Simulation summary

According to PBEsol, GeSi2C3 (P63mc) has a unit cell volume of 131.2 Å³ and a number of atoms in the cell of 12.
At the BEEF-vdW level, IrRh5Al8 (#10) shows a unit cell volume (14 atoms) of 210.9 Å³ and a volume per atom of 15.07 Å³.
At the HSE06 level, wurtzite-derived Zn2SbN3 (#36) shows a volume of the unit cell (24 atoms) of 310.6 Å³.
At the PBEsol level, VMoCSi (#156) shows a conventional cell volume (Z = 1) of 46.71 Å³ and a volume per atom of 11.68 Å³.
At the PET-OMat-S (machine-learned potential) level, CrAg8 (#139) shows a unit-cell volume (18 atoms) of 318.3 Å³.
At the r2SCAN level, YRh2Zn4 (#136) shows a unit cell volume of 226.8 Å³, a number of atoms in the cell of 14 and a volume per atom of 16.20 Å³.
At the PBE level, MgScO(BO3) (C2/m) shows a unit cell volume (28 atoms) of 294.0 Å³ and a volume per atom of 10.50 Å³.
At the PBEsol+D3(BJ) level, InTe (#194) shows a unit cell volume (8 atoms) of 264.7 Å³.